Computed values

formula & symmetry & theory & result \\
\hline
Ti₂RuNiAl₂ & P6̄m2 & OFR2 & conventional cell volume (6 atoms) 84.72 Å³ \\
SnS & Pnma & LDA & conventional cell volume 184.3 Å³; number of atoms in the cell 8 \\
lanthanum hexaboride & Pm3̄m & HSE06+D3 & conventional cell volume (Z = 1) 69.02 Å³ \\
Sc₈RuCu₂ & C2/m & r2SCAN & conventional cell volume 444.8 Å³; number of formula units Z 2; volume per atom 20.22 Å³ \\